Simulation summary

We ran r²SCAN+rVV10 with HSE06 band edges on spinel magnesium scandium sulfide (110) covered by fluorite calcium fluoride (110) and found that its valence band step from MgSc2S4 to CaF2 is -4.12 eV and its conduction band step from MgSc2S4 to CaF2 is 2.77 eV.
When rhombohedral IGZO (11-20) covered by monoclinic magnesium metagermanate (110) is calculated with r²SCAN+rVV10 with HSE06 band edges, the valence band step from InGaZnO4 to MgGeO3 is -0.722 eV and the conduction band step from InGaZnO4 to MgGeO3 is 0.877 eV.
When Fm-3m Na2O(111) on P63/mmc Na3P(10-10) is calculated with r²SCAN+rVV10 with HSE06 band edges, the valence band step from Na3P to Na2O is -0.895 eV and the conduction band step from Na3P to Na2O is 1.54 eV.
When rhombohedral KSmS2 (10-14) covered by cubic copper tantalum selenide (110) is calculated with r²SCAN+rVV10 with HSE06 band edges (remark: 4f levels left out), the valence band step from KSmS2 to Cu3TaSe4 is 0.524 eV and the conduction band step from KSmS2 to Cu3TaSe4 is -0.173 eV.
When half-Heusler ThNiSn (110) covered by half-Heusler YNiSb (110) is calculated with r²SCAN+rVV10 with HSE06 band edges, the valence band step from ThNiSn to YNiSb is -0.0197 eV and the conduction band step from ThNiSn to YNiSb is 0.149 eV.
When hexagonal silver cobalt oxide (0001) covered by hexagonal sodium phosphide (0001) is calculated with r²SCAN+rVV10 with HSE06 band edges, the valence band step from AgCoO2 to Na3P is 0.374 eV and the conduction band step from AgCoO2 to Na3P is -1.26 eV.
We ran r²SCAN+rVV10 with HSE06 band edges on orthorhombic calcium titanate (010) covered by antifluorite sodium telluride (110) and found that its valence band step from CaTiO3 to Na2Te is 2.44 eV and its conduction band step from CaTiO3 to Na2Te is 1.23 eV.
When rhombohedral barium titanate (11-20) covered by cubic lanthanum oxide (110) is calculated with r²SCAN+rVV10 with HSE06 band edges, the valence band step from BaTiO3 to La2O3 is 0.34 eV and the conduction band step from BaTiO3 to La2O3 is 1.58 eV.